{"formula": "orthorhombic Bi2GaRbCs2", "sg": "Ibam", "xc": "r2SCAN shifted to the HSE06 gap + spin-orbit coupling", "long-wavelength limit of the optical refractive index n∞": 3.41, "ε_inf": 11.6, "refractive index at 589 nm": 2.90, "long-wavelength birefringence": 0.420, "Δn at 589 nm": 0.394, "lowest photon energy with direct absorption coefficient α_dir ≥ 1 μm⁻¹ [eV]": 0.38}
{"formula": "monoclinic Pu2Br2Cl3", "sg": "C2/m", "xc": "r2SCAN+rVV10 shifted to the HSE06 gap", "long-wavelength limit of the optical refractive index n∞": 2.78, "ε_inf": 7.71, "refractive index at 589 nm": 2.14, "long-wavelength birefringence": 1.342, "Δn at 589 nm": 0.490, "lowest photon energy with direct absorption coefficient α_dir ≥ 1 μm⁻¹ [eV]": 0.71}
{"formula": "rhombohedral MgPbS2", "sg": "R-3m", "xc": "r2SCAN shifted to the HSE06 gap", "long-wavelength limit of the optical refractive index n∞": 2.86, "ε_inf": 8.20, "refractive index at 589 nm": 3.18, "long-wavelength birefringence": 0.226, "Δn at 589 nm": 0.377, "lowest photon energy with direct absorption coefficient α_dir ≥ 1 μm⁻¹ [eV]": 2.70}
{"formula": "trigonal Y3TeI7", "sg": "P3m1", "xc": "r2SCAN shifted to the HSE06 gap + spin-orbit coupling", "long-wavelength limit of the optical refractive index n∞": 2.19, "ε_inf": 4.81, "refractive index at 589 nm": 2.34, "long-wavelength birefringence": 0.061, "Δn at 589 nm": 0.092, "lowest photon energy with direct absorption coefficient α_dir ≥ 1 μm⁻¹ [eV]": 2.83}
{"formula": "tetragonal Mn2Cd3Te5", "sg": "I-4m2", "xc": "r2SCAN+rVV10 shifted to the HSE06 gap", "long-wavelength limit of the optical refractive index n∞": 2.63, "ε_inf": 6.90, "refractive index at 589 nm": 2.96, "long-wavelength birefringence": 0.002, "Δn at 589 nm": 0.004, "lowest photon energy with direct absorption coefficient α_dir ≥ 1 μm⁻¹ [eV]": 2.30}
{"formula": "orthorhombic CuMgNa2H5", "sg": "Cmc21", "xc": "r2SCAN shifted to the HSE06 gap", "long-wavelength limit of the optical refractive index n∞": 1.91, "ε_inf": 3.64, "refractive index at 589 nm": 1.99, "long-wavelength birefringence": 0.152, "Δn at 589 nm": 0.196, "Abbe number": 16}
{"formula": "double perovskite RuDySr2O6", "xc": "r2SCAN shifted to the HSE06 gap", "long-wavelength limit of the optical refractive index n∞": 2.21, "ε_inf": 4.89, "refractive index at 589 nm": 2.35, "long-wavelength birefringence": 0.022, "Δn at 589 nm": 0.047, "lowest photon energy with direct absorption coefficient α_dir ≥ 1 μm⁻¹ [eV]": 2.90}
{"formula": "monoclinic GaIn2I8", "sg": "C2/m", "xc": "r2SCAN+rVV10 shifted to the HSE06 gap", "long-wavelength limit of the optical refractive index n∞": 2.56, "ε_inf": 6.57, "refractive index at 589 nm": 2.56, "long-wavelength birefringence": 0.368, "Δn at 589 nm": 0.464, "lowest photon energy with direct absorption coefficient α_dir ≥ 1 μm⁻¹ [eV]": 0.77}